* AsCa2Ge3Ni4 (P4mm): r²SCAN ρ × λ (worst axis) 15.1 ×10⁻¹⁶ Ω m²
* HfZr3N (Pm-3m): r²SCAN density of states at the Fermi level 0.87 per eV per atom
* BPd3 (Pnma): r²SCAN elastic constant C11 316 GPa, elastic constant C12 123 GPa, elastic constant C13 169 GPa, elastic constant C22 247 GPa, elastic constant C23 159 GPa, elastic constant C33 274 GPa
* NdPdSn (P-62m): r²SCAN K0 95 GPa
* F4GeMn (Pmn21): r²SCAN+U antiferromagnetic transition temperature 3.9 K, MFA critical temperature Tc 20 K, Curie-Weiss temperature θCW -21 K, total magnon bandwidth W_mag 2.1 meV, maximum magnon velocity 1.2 km s⁻¹
* As3Mg2PSn2 (C2): r²SCAN+rVV10 (remark: without LO-TO splitting) maximum zone-center phonon frequency (no LO-TO splitting) 344 1/cm
* MnP-type vanadium(II) sulfide, sheared by +0.75% between the [001] and [100] axes: PET-OMAD-S (machine-learned potential) frequency of the lowest Γ-point optical mode (negative values denote imaginary frequencies) 147.4 1/cm
* Ge2NpRh2 (I4/mmm): r²SCAN D(E) averaged from about 0.2 eV below to about 0.2 eV above EF 0.485 states/eV per atom, spin polarisation near the Fermi level 14.62 %, highest spin moment of any atom 3.862 μ_B
* C8H4Cl2N2 (C2/c): r²SCAN+rVV10 calculated electronic band gap 2.70 eV
* K4Nb8SiO18(PO4)4 (P-4m2): r²SCAN density 3.67 g/cc
* CPRu2Tb (Cmcm): r²SCAN interband contribution to ε2 at 3 eV 16, interband contribution to ε2 at 5 eV 9.2
* Sr2CoTaO6 (Fm-3m), F on O's site: r²SCAN with HSE06 band edges full width at half maximum of the emission band at 300 K for hole capture at charge 0 0.61 eV
* ZrV5 (Cmmm): PET-OMat-S (machine-learned potential) frequency of the lowest Γ-point optical mode (negative values denote imaginary frequencies) 96.01 1/cm
* CrFeZn2 (P4mm): r²SCAN Cr 3d partial density of states at the Fermi level per eV per Cr atom 0.38, Fe 3d partial density of states at the Fermi level per eV per Fe atom 0.64, Zn 3d partial density of states at the Fermi level per eV per Zn atom 0.007
* CoCuSn4 (P4/mmm): r²SCAN density of states at the Fermi level 0.31 per eV per atom
* PbTcCl6 (C2/m): r²SCAN+rVV10 VBM-referenced center of mass of the occupied Cl 3p partial DOS -2.29 eV
* Br3Cl6Cs3Sb2 (P-3m1): r²SCAN+rVV10 average QTAIM atomic volume of Cs 39.7 Å3, average QTAIM atomic volume of Sb 18.7 Å3, average QTAIM atomic volume of Br 37.1 Å3, average QTAIM atomic volume of Cl 35.1 Å3
* Ga5AlB2N8 (P3m1), at 6 GPa: CAM-B3LYP calculated smallest valence-to-conduction band gap at the same k-point 7.389 eV
* half-Heusler BiPdYb, (110) facet, 4.7 Å thin film: GGA-PBEsol WF 3.58 eV
* As2MnO6 (P63/mcm): r²SCAN+U modulus of rigidity 53 GPa, Young's modulus of elasticity 142 GPa
* bismuth nickel oxide (R3): r²SCAN+U and HSE06 high-frequency dielectric constant 6.31, ε_ion 12.8, RI 2.51, linear birefringence 0.066, sub-gap reflectivity R 0.185, clamped-ion polarisability 9.39 Å³ per formula unit
* ZrVGe (I4/mmm): r²SCAN Zr 4d PDOS per atom integrated over occupied states 3.1, centroid of the occupied Zr 4d PDOS (EF = 0) -1.87 eV, V 3d PDOS per atom integrated over occupied states 3.9, centroid of the occupied V 3d PDOS (EF = 0) -1.50 eV, Ge 4s PDOS per atom integrated over occupied states 1.3, centroid of the occupied Ge 4s PDOS (EF = 0) -9.07 eV
* rhombohedral Ba3As2O8(01-12) deposited on cubic InSb(110): r²SCAN+rVV10 with HSE06 band edges valence band offset of Ba3As2O8 with respect to InSb -3.34 eV, conduction band offset of Ba3As2O8 with respect to InSb 2.84 eV
* Hf2N3Y (P-3m1): r²SCAN frequency of the lowest Γ-point optical mode (negative values denote imaginary frequencies) 100.7 1/cm